Computed values

Formula & Symmetry & Method & Remark & Result \\
\hline
NiPt$_{5}$Ge$_{3}$ & No. 38 & r2SCAN & - & unit-cell volume 268.8 Å³; number of atoms in the cell 18; volume per atom 14.93 Å³ \\
tetratitanium heptoxide & No. 2 & B3LYP & - & unit-cell volume (22 atoms) 240.0 Å³ \\
Ga$_{4}$As$_{3}$P & No. 215 & SevenNet-l3i5 (machine-learned potential) & - & unit-cell volume 183.2 Å³; number of formula units Z 1 \\
3R-MoS2 & R3m & GFN1-xTB (tight binding) & doubtful: it relaxed to a cell whose proportions differ from the given one's by over 8% & unit-cell volume (hexagonal axes, 9 atoms) 160.2 Å³ \\
AlIn$_{2}$N$_{3}$ & No. 119 & PBE+D3 & - & unit-cell volume 168.1 Å³; number of atoms in the cell 12 \\
Cu$_{3}$Pt$_{4}$ & No. 146 & r2SCAN+rVV10 & - & unit-cell volume (hexagonal axes) 287.1 Å³; number of formula units Z 3 \\
PdNiSi$_{2}$ & No. 31 & PBE & - & unit-cell volume (8 atoms) 109.7 Å³ \\
CaF2 & Fm-3m & PBEsol & - & unit-cell volume (12 atoms) 159.1 Å³ \\
Ru$_{2}$Nb & No. 187 & PET-OMAD-S (machine-learned potential) & - & unit-cell volume (6 atoms) 87.84 Å³; volume per atom 14.64 Å³ \\
bismuth trifluoride & No. 148 & r2SCAN+rVV10 & - & unit-cell volume (hexagonal axes) 353.8 Å³; number of formula units Z 6; volume per atom 14.74 Å³ \\
ordered Hf$_{0.5}$Ti$_{0.5}$O$_{2}$ & No. 7 & PW91 & - & unit-cell volume 132.6 Å³; number of atoms in the cell 12 \\
ordered Zr$_{0.5}$Ti$_{0.5}$I$_{4}$ & No. 5 & LDA & - & unit-cell volume 704.2 Å³; number of atoms in the cell 20; volume per atom 35.21 Å³ \\
Cd3HgSb4S8Cl4 & Pm & PET-OMat-S+D3(BJ) (machine-learned potential) & - & unit-cell volume (20 atoms) 462.7 Å³ \\
HfBa$_{2}$O$_{4}$ & No. 139 & PBEsol & doubtful & unit-cell volume (Z = 2) 229.2 Å³ \\
cubic lithium antimonide & - & MACE-MPA-0 (machine-learned potential) & - & unit-cell volume 282.2 Å³; number of atoms in the cell 16; volume per atom 17.64 Å³ \\
Pa$_{4}$YS$_{5}$ & No. 87 & r2SCAN & - & unit-cell volume 418.2 Å³; number of formula units Z 2 \\
In₂AlGaP₃As & Amm2 & PBEsol & - & unit-cell volume 373.3 Å³; number of formula units Z 2 \\
NiMg$_{3}$O$_{4}$ & No. 65 & r2SCAN+rVV10 & - & unit-cell volume 146.3 Å³; number of atoms in the cell 16 \\
sinoite (disilicon dinitride oxide) & - & r2SCAN+rVV10 & - & unit-cell volume 235.2 Å³; number of atoms in the cell 20 \\
In4AsSb3 & R3m & PBEsol & - & unit-cell volume (hexagonal axes) 791.9 Å³; number of atoms in the cell 24 \\
In$_{4}$PSb$_{3}$ & No. 160 & PBEsol & - & unit-cell volume (hexagonal axes) 773.4 Å³; number of formula units Z 3; volume per atom 32.23 Å³ \\
silica & No. 20 & non-SCC DFTB (tight binding) & - & unit-cell volume 333.7 Å³; number of formula units Z 8; volume per atom 13.90 Å³ \\
AlInO$_{3}$ & No. 194 & r2SCAN & - & unit-cell volume 108.7 Å³; number of formula units Z 2 \\
Al$_{3}$CuLu$_{2}$ & No. 8 & rev-vdW-DF2 & - & unit-cell volume (12 atoms) 228.7 Å³ \\